{"compound": "Sn₃In₃Mg₂", "space_group": "Pmmm, orthorhombic", "method": "r2SCAN", "E_above_hull [meV atom⁻¹]": 106, "crystal binding energy relative to isolated atoms [eV atom⁻¹]": 2.54, "density of states at the Fermi level [per eV per atom]": 0.41, "bare Sommerfeld coefficient [mJ/(mol K²)]": 7.68, "D_calc [g cm⁻³]": 6.22, "spin-orbit-corrected formation energy per atom [eV atom⁻¹]": 0.009}
{"compound": "Pu₂PbKCl₈", "space_group": "Pmmm, orthorhombic", "method": "r2SCAN+rVV10", "E_above_hull [meV atom⁻¹]": 62, "crystal binding energy relative to isolated atoms [eV atom⁻¹]": 4.03, "density of states at the Fermi level [per eV per atom]": 0.68, "bare Sommerfeld coefficient [mJ/(mol K²)]": 19.2, "D_calc [g cm⁻³]": 5.14, "spin-orbit-corrected formation energy per atom [eV atom⁻¹]": -2.129}